Cu₁₆Cd₈TiSn₇Te₃₂ (No. 121) by r2SCAN+rVV10 → volume of the unit cell (Z = 2) 3785 Å³
A15 Nb3Pt (Pm-3n) by SCAN+rVV10 → volume of the unit cell (Z = 2) 135.2 Å³
Ca₂Zn₃CdSe₂Te₄ (No. 5) by PBEsol → volume of the unit cell 745.5 Å³, number of formula units Z 2
BePO3F (P3m1) by r2SCAN → volume of the unit cell (Z = 3) 302.0 Å³, volume per atom 16.78 Å³
Ga2ScB3N6 (P3m1) by PET-OMat-S (machine-learned potential) → volume of the unit cell 110.2 Å³, number of atoms in the cell 12
Cu₂InGaO₄ (No. 164) by HSE06 → volume of the unit cell 98.80 Å³, number of formula units Z 1, volume per atom 12.35 Å³
Au₆SeS₃ (No. 8) by r2SCAN+D4 → volume of the unit cell 461.0 Å³, number of formula units Z 2, volume per atom 23.05 Å³
MgIrF₆ (No. 148) by r2SCAN → volume of the unit cell (hexagonal axes) 299.0 Å³, number of atoms in the cell 24
Zr2GeSiO8 (I-4) by MACE-MPA-0 (machine-learned potential) → volume of the unit cell (24 atoms) 253.8 Å³
B2 RhAl (Pm-3m) by LDA → volume of the unit cell 25.68 Å³, number of atoms in the cell 2
LiSrHfBiO₆ (No. 216) by PET-OMAD-S+D3(BJ) (machine-learned potential) → volume of the unit cell (40 atoms) 541.7 Å³
GdZnTl (No. 194) by r2SCAN → volume of the unit cell 139.3 Å³, number of formula units Z 2
AgCuAu₂ (No. 25) by PET-OMAD-S (machine-learned potential) → volume of the unit cell 62.54 Å³, number of atoms in the cell 4
TaB₂F₈ (No. 12) by r2SCAN+D3(BJ) → volume of the unit cell 292.3 Å³, number of formula units Z 2
ZrTi2Sn2S10 (C2/m) by rVV10 → volume of the unit cell 669.3 Å³, number of formula units Z 2
LaH₂Cl (No. 12) by rev-vdW-DF2 → volume of the unit cell (Z = 4) 274.3 Å³